First-principles data

ZnTe (P-1) by GGA-PBEsol -> cell volume V 265.4 Å³, number of atoms in the cell 8
ZrK₂P₂ (Ibam) by GGA-PBE -> cell volume V (20 atoms) 652.4 Å³, volume per atom 32.62 Å³
CsCl-type GaCo by HSE -> cell volume V 22.88 Å³, number of formula units Z 1, volume per atom 11.44 Å³
AgPd₆Pt (P4/mmm) by EAM (force field) -> cell volume V (8 atoms) 119.2 Å³, volume per atom 14.90 Å³
FeCuLaSrO₅ (Pmm2) by r2SCAN+U -> cell volume V 116.0 Å³, number of atoms in the cell 9, volume per atom 12.89 Å³
Ga4PAsSb2 (Pmm2) by DFT-LDA -> cell volume V 193.8 Å³, number of formula units Z 1
MoW (Fd3̄m) by r²SCAN -> cell volume V (16 atoms) 252.4 Å³
Bi₄Se₃Te₃ (C2/m) by rev-vdW-DF2 -> cell volume V 646.5 Å³, number of formula units Z 2
IrRuHf₂ (Fm3̄m) by rev-vdW-DF2 -> cell volume V (16 atoms) 273.2 Å³, volume per atom 17.07 Å³
CuScSi (Pnma) by PET-OMat-S (machine-learned potential) -> cell volume V (12 atoms) 188.3 Å³
ZnBe₄SiC₄ (P4̄m2) by r²SCAN -> cell volume V (Z = 1) 87.60 Å³, volume per atom 8.760 Å³
AuAgRb₂Cs₂P₂ (C2) by GGA-PBEsol -> cell volume V (Z = 2) 508.8 Å³, volume per atom 31.80 Å³
CuBS2 (Pna21) by HSEsol -> cell volume V 221.8 Å³, number of formula units Z 4, volume per atom 13.86 Å³
Nb₂Ta₄Ge₃C₃ (C2/c) by r²SCAN -> cell volume V (48 atoms) 682.6 Å³, volume per atom 14.22 Å³
Pb₂TeO₅ (C2/c) by r²SCAN -> cell volume V 474.9 Å³, number of formula units Z 4
BaNi3O4 (Cmmm) by PET-OMat-S (machine-learned potential) (remark: not the ground state) -> cell volume V 239.4 Å³, number of atoms in the cell 16